Computed values

Compound	Space group	Case	Theory	Remark	Result
amorphous Si79Y16La5 oxynitride with 10% N	-	-	DFT (r2SCAN)	a learned potential made the glass	formation energy -2.849 eV/atom
Zr0.51Si0.49O1.15N0.567 glass	-	-	r2SCAN+rVV10	a learned potential made the glass; this method failed its lab check; its conductivities tend to be low	Allen-Feldman thermal conductivity at 300 K 0.877 W/(m K); thermal diffusivity at 300 K 0.397 mm²/s
sulvanite-type Cu3VTe4	P-43m	-	r2SCAN+rVV10	-	nearest neighbours (Cu–Te) 2.54 Å; nearest neighbours (V–Te) 2.56 Å
yttrium tantalum bismuth oxide YTaBi2O8	Immm, #71	-	OFR2	doubtful: it includes the strain energy of another functional's geometry	energy relative to the Cmmm order -4.664 meV/atom
barium silver uranium sulfide Ba3AgUS6	R-3c, #167	-	r2SCAN+rVV10	-	electron mass (in the ab plane) 2.9 m_e; electron mass (along c) 2.6 m_e
Cs2 H1 I1	P4/mbm, #127	(001) in-plane biaxial strain of +1%	DFT-PBEsol	-	mean electron mass 0.60 m_e
spinel ZnGa2O4	Fd-3m	-	HSE06+D3	-	highest phonon at Γ with LO-TO splitting 735 cm⁻¹
Ca3Cd3CoO8	R-3m	-	r2SCAN+U	-	hole mass (in the ab plane) 1.3 m_e; hole mass (along c) 1.7 m_e